Calculated properties

crystal & symmetry & system & theory & result \\
\hline
BaCCuF$_2$O$_3$ & Pbcm & neutral fluorine vacancy defect, F-rich conditions & DFT-r2SCAN & unrelaxed defect formation energy 4.47 eV; net moment change -1 μB \\
spinel MnSc$_2$Se$_4$ & - & neutral manganese vacancy defect, Mn-rich conditions & DFT-r2SCAN & unrelaxed defect formation energy 3.61 eV \\
BiSbTe$_3$ & R3m & neutral bismuth vacancy defect, Bi-rich conditions & r²SCAN+rVV10 & unrelaxed defect formation energy 2.23 eV \\
hafnium dodecaboride & Fm-3m & neutral hafnium vacancy defect, Hf-rich conditions & DFT-r2SCAN & unrelaxed defect formation energy 4.49 eV \\